Simulation summary

Calculations on CaF2 (space group Pmc21) with PET-OMAD-S (machine-learned potential) yield a unit cell volume of 83.71 Å³ and a number of atoms in the cell of 6.
Calculations on Pb15Zr16MoO48 (space group P1) with r2SCAN yield a cell volume of 1151 Å³ and a number of formula units Z of 1.
With LAK, we obtain for lithium fluoride (LiF) (space group Fm-3m) a unit cell volume of 63.57 Å³ and a number of atoms in the cell of 8.
Calculations on ZrSiC$_{2}$ (space group R3m) with MACE-MPA-0+D3(BJ) (machine-learned potential) yield a volume of the unit cell (hexagonal axes) of 628.9 Å³ and a number of atoms in the cell of 48.
With r2SCAN, we obtain for Ni$_{2}$In$_{3}$Au$_{5}$Ag$_{2}$ (space group Imm2) a cell volume V (24 atoms) of 413.7 Å³ and a volume per atom of 17.24 Å³.
Calculations on Pt$_{3}$In$_{7}$ (space group Im-3m) with PBEsol yield a unit cell volume of 843.2 Å³, a number of atoms in the cell of 40 and a volume per atom of 21.08 Å³.
Calculations on Na2VMo2O8 (space group P-1) with PBE+U yield a unit cell volume of 158.2 Å³ and a number of atoms in the cell of 13.
Calculations on Ga5AlAs6 (space group P3m1) with PBEsol yield a unit cell volume (Z = 1) of 272.1 Å³ and a volume per atom of 22.68 Å³.
With r2SCAN, we obtain for PbAl$_{2}$Te$_{4}$ (space group Pccn) a cell volume V (28 atoms) of 960.1 Å³.
With r2SCANh, we obtain for Li$_{7}$P$_{3}$S$_{11}$ (space group P-1) a cell volume (Z = 2) of 849.2 Å³ and a volume per atom of 20.22 Å³.
With MACE-MPA-0 (machine-learned potential), we obtain for InNO$_{4}$ (space group P3$_{1}$21) a conventional cell volume (Z = 3) of 190.4 Å³.
With r2SCAN, we obtain for Zr3Rh (space group Pm-3n) a cell volume V (8 atoms) of 159.4 Å³ and a volume per atom of 19.92 Å³.
With PBE, we obtain for antifluorite lithium telluride (space group Fm-3m) a unit cell volume (12 atoms) of 284.8 Å³.
With r2SCAN, we obtain for Sc$_{2}$B$_{3}$N$_{5}$ (space group Imm2) a unit-cell volume (Z = 2) of 241.2 Å³.
With PBEsol, we obtain for Cu$_{2}$AgTaSSe$_{3}$ (space group Cm) a conventional cell volume (16 atoms) of 374.7 Å³.
With r2SCAN, we obtain for CaPtBi$_{2}$ (space group P-6m2) a volume of the unit cell of 114.4 Å³ and a number of atoms in the cell of 4.
With r2SCAN, we obtain for Ta$_{2}$Mo$_{2}$C$_{3}$ (space group C2/m) a unit cell volume (14 atoms) of 166.8 Å³.
With r2SCAN, we obtain for HfNbB$_{4}$ (space group Cmcm) a unit cell volume of 229.0 Å³, a number of formula units Z of 4 and a volume per atom of 9.540 Å³.
Calculations on HfGe (space group Pnma) with r2SCAN yield a cell volume V of 145.2 Å³ and a number of formula units Z of 4.
Calculations on Ni$_{4}$Cu$_{5}$Sn$_{3}$ (space group P3m1) with PET-OMat-S (machine-learned potential) yield a unit cell volume of 164.2 Å³ and a number of formula units Z of 1.
With MACE-MPA-0 (machine-learned potential), we obtain for La$_{3}$Lu (space group Imm2) a unit cell volume of 280.4 Å³ and a number of formula units Z of 2.
Calculations on 1:2 ordered perovskite barium magnesium niobate with RPBE yield a volume of the conventional unit cell (15 atoms) of 216.3 Å³ and a volume per atom of 14.42 Å³.
Calculations on ordered In$_{0.5}$Ga$_{1.5}$NAs (space group P3m1) with PBEsol yield a cell volume (8 atoms) of 142.0 Å³.
With r2SCAN+rVV10, we obtain for Cs$_{2}$K$_{4}$Co$_{2}$O$_{5}$ (space group P4$_{2}$/mnm) a conventional cell volume of 527.5 Å³ and a number of formula units Z of 2.